DFT results

PET-OMAD-S (machine-learned potential) run on ordered In0.75Ga0.125Al0.125As (R3m) finished: volume of the conventional unit cell (hexagonal axes, 48 atoms) = 1291 Å³